Simulation summary

r²SCAN+rVV10 gives FeSeCl7 (P1) a volume of the unit cell of 475.6 Å³ and a number of atoms in the cell of 18.

r2SCAN predicts that Hf2BC (Cmcm) has a cell volume V (Z = 4) of 205.4 Å³ and a volume per atom of 12.84 Å³.

rev-vdW-DF2 predicts that CdZn5STe5 (Cm) has a unit cell volume (24 atoms) of 691.8 Å³ and a volume per atom of 28.83 Å³.

MACE-MPA-0+D3(BJ) (machine-learned potential) gives demicheleite-(I) (BiSI) (Pnma) a unit cell volume of 364.9 Å³ and a number of atoms in the cell of 12.

r2SCAN gives UFeGa (P-62m) a unit cell volume of 154.8 Å³, a number of formula units Z of 3 and a volume per atom of 17.20 Å³.

TM gives RhNi2Ag3 (P4/mmm) a unit cell volume (6 atoms) of 84.73 Å³.

LDA predicts that AsSeI (P2_1/c) has a cell volume (12 atoms) of 322.3 Å³.

PBE predicts that YRhGa (Pnma) has a conventional cell volume of 230.2 Å³ and a number of atoms in the cell of 12.

PBE predicts that CsCaLaTe3 (Cmcm) has a volume of the conventional unit cell of 1086 Å³ and a number of atoms in the cell of 24.

r2SCAN predicts that Ni5Te (C2/m) has a cell volume V of 143.0 Å³, a number of formula units Z of 2 and a volume per atom of 11.92 Å³.

PBE predicts that Heusler Co2FeSi has a volume of the conventional unit cell of 177.4 Å³ and a number of atoms in the cell of 16.

r²SCAN+U+rVV10 gives Ca4VO5 (R-3m) a unit-cell volume (hexagonal axes, Z = 3) of 382.2 Å³.

GFN1-xTB (tight binding) predicts that ScTi3C4 (Cmmm) has a cell volume V of 160.4 Å³ and a number of atoms in the cell of 16.

r2SCAN gives V2S5 (Fdd2) a cell volume V (Z = 8) of 1658 Å³ and a volume per atom of 29.60 Å³.

r2SCAN gives MgZnO2 (P3m1) a conventional cell volume of 47.24 Å³, a number of formula units Z of 1 and a volume per atom of 11.81 Å³.

MS2 gives NbO (Pm-3m) a conventional cell volume (6 atoms) of 74.41 Å³ and a volume per atom of 12.40 Å³.